r2SCAN+rVV10 gives LiCu2SbS4 (space group I-42m) a unit cell volume of 316.6 Å³ and a number of formula units Z of 2.
r2SCAN+rVV10 predicts that ordered CuGa₀.₅Al₀.₅S₂ (space group I-4, no. 82) has a unit cell volume of 292.5 Å³, a number of atoms in the cell of 16 and a volume per atom of 18.28 Å³.
DFT-PBEsol predicts that B2 CdAu (space group Pm-3m, no. 221) has a unit cell volume of 36.54 Å³ and a number of atoms in the cell of 2.
DFT-PBE gives lead zirconium oxide (PbZrO₃) (space group Pnma, no. 62) a unit cell volume (20 atoms) of 288.3 Å³ and a volume per atom of 14.42 Å³.
r2SCAN+U+rVV10 predicts that NaV2Cl8 (space group C2/m) has a unit cell volume (Z = 2) of 616.9 Å³.
r2SCAN+U gives mullite-type Mn₂NdO₅ a unit cell volume of 372.5 Å³, a number of atoms in the cell of 32 and a volume per atom of 11.64 Å³.
DFT-PBEsol predicts that RuCoNiSi6 (space group I4mm) has a unit cell volume (Z = 2) of 240.1 Å³ and a volume per atom of 13.34 Å³.
DFT-r2SCAN predicts that IrMg₂H₇ (space group Fm-3m, no. 225) has a unit cell volume (Z = 4) of 294.0 Å³.
DFT-r2SCAN predicts that V₂Nb₃K₃O₁₄ (space group P-3m1, no. 164) has a unit cell volume (Z = 1) of 338.6 Å³ and a volume per atom of 15.39 Å³.
optB88-vdW gives cubic titanium monocarbide a unit cell volume (8 atoms) of 81.17 Å³ and a volume per atom of 10.15 Å³.
DFT-PBEsol predicts that pyrite-type silicon dioxide has a unit cell volume (12 atoms) of 88.41 Å³.
MACE-MPA-0 (machine-learned potential) predicts that AlRuTi₂ (space group P4/mmm, no. 123) has a unit cell volume (Z = 1) of 60.56 Å³ and a volume per atom of 15.14 Å³.